Simulation summary

- SrGe2O3S2 [P21/c]: r2SCAN with spin–orbit coupling spin-orbit-induced spin splitting in the valence band 0.00 meV, spin-splitting coefficient α<sub>VB</sub> 0.00 eV Å, spin splitting Δ<sub>CB</sub> 0.00 meV, k-linear conduction-band spin-splitting coefficient 0.00 eV Å
- rhombohedral NaCaBr<sub>3</sub> [R-3]: r2SCAN with spin–orbit coupling spin-orbit-induced spin splitting in the valence band 0.00 meV, spin-splitting coefficient α<sub>VB</sub> 0.00 eV Å, spin splitting Δ<sub>CB</sub> 0.00 meV, k-linear conduction-band spin-splitting coefficient 0.00 eV Å
- triclinic C<sub>16</sub>H<sub>16</sub>BFeP [P-1]: r2SCAN with spin–orbit coupling spin-orbit-induced spin splitting in the valence band 0.00 meV, spin-splitting coefficient α<sub>VB</sub> 0.00 eV Å, spin splitting Δ<sub>CB</sub> 0.00 meV, k-linear conduction-band spin-splitting coefficient 0.00 eV Å
- rhombohedral CsTl<sub>2</sub>ScCl<sub>6</sub> [R-3]: r2SCAN with spin–orbit coupling spin-orbit-induced spin splitting in the valence band 0.00 meV, spin-splitting coefficient α<sub>VB</sub> 0.00 eV Å, spin-orbit split-off energy of the conduction band 0.13 eV, spin splitting Δ<sub>CB</sub> 0.00 meV, k-linear conduction-band spin-splitting coefficient 0.00 eV Å
- monoclinic Sr<sub>2</sub>YBiO<sub>6</sub> [C2/m]: r2SCAN with spin–orbit coupling spin-orbit-induced spin splitting in the valence band 0.00 meV, spin-splitting coefficient α<sub>VB</sub> 0.00 eV Å, spin splitting Δ<sub>CB</sub> 0.00 meV, k-linear conduction-band spin-splitting coefficient 0.00 eV Å
- BaSF6 [C2]: r2SCAN with spin–orbit coupling spin-orbit-induced spin splitting in the valence band 16 meV, spin splitting Δ<sub>CB</sub> 0.00 meV
- BaW2TeO9 [P21]: r2SCAN with spin–orbit coupling spin-orbit-induced spin splitting in the valence band 7 meV, spin splitting Δ<sub>CB</sub> 36 meV, k-linear conduction-band spin-splitting coefficient 0.27 eV Å
- monoclinic Cs<sub>2</sub>Li<sub>3</sub>Br<sub>5</sub> [C2/m]: r2SCAN with spin–orbit coupling spin-orbit-induced spin splitting in the valence band 0.00 meV, spin-splitting coefficient α<sub>VB</sub> 0.00 eV Å, spin splitting Δ<sub>CB</sub> 0.00 meV, k-linear conduction-band spin-splitting coefficient 0.00 eV Å